DFT results

| compound | symmetry | functional | result |
|---|---|---|---|
| Sr2H3F | Pn-3m, no. 224 | PBEsol | volume of the unit cell 192.9 Å³; number of atoms in the cell 12; volume per atom 16.07 Å³ |
| magnesium antimonate | P-31m, no. 162 | PBE | unit cell volume 109.7 Å³; number of atoms in the cell 9 |
| Al2NP | P3m1, no. 156 | PBEsol | cell volume 60.03 Å³; number of formula units Z 1 |
| platinum ditelluride | P-3m1, no. 164 | r²SCAN+rVV10 | unit cell volume (3 atoms) 74.97 Å³; volume per atom 24.99 Å³ |
| TiAg2 | P4/nmm, no. 129 | OFR2 | cell volume (Z = 2) 100.6 Å³ |
| MnCoGa | I4mm | PET-OMat-S (machine-learned potential) | volume of the unit cell (Z = 2) 76.56 Å³ |
| TaNb | Pmm2, no. 25 | BEEF-vdW | unit cell volume 146.2 Å³; number of formula units Z 4; volume per atom 18.28 Å³ |
| MnFe2Rh3 | P-3m1, no. 164 | r2SCAN | volume of the conventional unit cell 82.20 Å³; number of formula units Z 1 |